- Na4LiNp3N8 in R-3m, no. 166: r2SCAN computed band gap including spin-orbit coupling 0.56 eV